We ran GGA-PBEsol on La2CrCoO6 [R-3] (remark: doubtful) and found that its unit cell volume (hexagonal axes, Z = 3) is 332.2 Å³ and its volume per atom is 11.07 Å³.
We ran r²SCAN on Ra₂SrWO₆ [C2/m] and found that its volume of the conventional unit cell (20 atoms) is 328.0 Å³.